Calculated properties

RPBE predicts that Tl4Ta2S11 (P-1) (remark: it relaxed far from the starting structure) has a volume of the unit cell (34 atoms) of 1187 Å³ and a volume per atom of 34.90 Å³.
DFT-PBEsol predicts that TaTi3Cu6Ga2 (Cm) (remark: doubtful: it relaxed to a cell whose proportions differ from the given one's by over 8%) has a volume of the unit cell of 329.9 Å³, a number of formula units Z of 2 and a volume per atom of 13.75 Å³.
r2SCAN+U predicts that MnMoF6 (P-1) has a volume of the unit cell (8 atoms) of 113.7 Å³.
DFT (r2SCAN) predicts that Tb5Ga3 (I4/mcm) has a volume of the unit cell (32 atoms) of 825.9 Å³.